Simulation summary

We ran r2SCAN with HSE06 band edges on V_Rh in Sr4RhTaO8 (Cmmm) (remark: further charges may be stable) and found that its no. of unpaired e⁻ (charge -2) is 1 and its no. of unpaired e⁻ (charge -3) is 0.00.

We ran r²SCAN on Cr8Fe (I4/mmm) and found that its formation energy per atom is 0.10 eV per atom.

When TiSnS3(100) (Pnma) (outermost layer Sn, subsurface S, S, Ti and S, from the bulk band edges) is calculated with r2SCAN+rVV10, the E_vac − E_CBM is 4.40 eV.

We ran r²SCAN on Sr2Pd3AlGe4 (P-4m2) and found that its number of 4d electrons per palladium atom in filled states is 9.3, its occupied Pd 4d band center relative to the Fermi level is -3.46 eV, its number of 3p electrons per aluminum atom in filled states is 2.1, its occupied Al 3p band center relative to the Fermi level is -4.07 eV, its number of 4s electrons per germanium atom in filled states is 1.5 and its occupied Ge 4s band center relative to the Fermi level is -8.60 eV.

When Cu6MgAl (P-6m2) is calculated with PET-OMAD-S (machine-learned potential), the average volume per atom is 12.4 Å^3/atom.

We ran r²SCAN on Sc4AsPSe2 (P2/m) and found that its perceptual lightness L* is 60, its CIELAB a* (+ red, − green) is -1, its b* is -6 and its CIE 1976 a,b chroma is 6.

We ran MACE-MPA-0 (machine-learned potential) on Gd4BiSbC4 (P4/mmm) (remark: without LO-TO splitting) and found that its top zone-centre optical mode is 511 cm-1.

We ran DD-RSH-CAM on P_Se in tetraindium triselenide (Pnnm) (4g site at (0.35, 0.1, 0)) and found that its (0/−1) charge transition level above the VBM is 0.00 eV and its (0/−1) charge transition level below the CBM is 0.59 eV.

We ran r²SCAN on Ca4Ag5Ge3 (Cm) and found that its ⟨q_Bader⟩(Ca) is 1.40 e, its ⟨q_Bader⟩(Ag) is -0.65 e and its ⟨q_Bader⟩(Ge) is -0.78 e.

We ran r²SCAN on BaCu2(AsO4)2 (P21/c) and found that its calculated E_g^dir is 1.67 eV.

When HfTi6Sn4 (R-3m) is calculated with r²SCAN, the N(E_F) with SOC is 0.60 per eV per atom.

We ran r²SCAN on YMg6Cu6 (Immm) and found that its average Bader volume of Y is 18.1 Å3, its average Bader volume of Mg is 7.4 Å3 and its average Bader volume of Cu is 25.3 Å3.

When Sb2SiO5 (Cmc21) is calculated with r2SCANh, the calculated E_g^dir is 4.43 eV, the calculated energy gap including spin-orbit interaction is 4.35 eV, the crystal density is 5.34 g/cc and the energy above the convex hull of competing phases is 65 meV per atom.

We ran r²SCAN on ScFe6Ge4 (R-3m) and found that its F_vib including zero-point energy at 50 K is 35 meV per atom, its F_vib including zero-point energy at 100 K is 33 meV per atom, its F_vib including zero-point energy at 200 K is 17 meV per atom, its F_vib including zero-point energy at 298 K is -8 meV per atom, its F_vib including zero-point energy at 600 K is -130 meV per atom and its F_vib including zero-point energy at 1000 K is -350 meV per atom.

We ran r²SCAN on spodumene (LiAlSi2O6) (for T = 300 K) and found that its phonon frequency at 50% of cumulative κ_lat (grain size 100 nm) is 119 cm-1 and its phonon frequency at 90% of cumulative κ_lat (grain size 100 nm) is 488 cm-1.

When Sr5MgSe5S (Cm) is calculated with GGA-PBEsol, the polycrystalline P-wave velocity is 4.435 km/s, the transverse elastic wave velocity in the polycrystal is 2.577 km/s and the θ_D from elastic constants is 281.4 K.